When AgF6GeTl (P312) ((0001) biaxial strain, ε∥ = -4.5%, ε⊥ = 0) is calculated with DFT-r2SCAN, the lowest optical phonon frequency at Γ (imaginary shown as negative) is -75.40 cm-1, the mean clamped-ion dielectric constant is 2.497, the static refractive index n(0) averaged over directions is 1.580 and the optical anisotropy Δn (ne − no) is -0.010.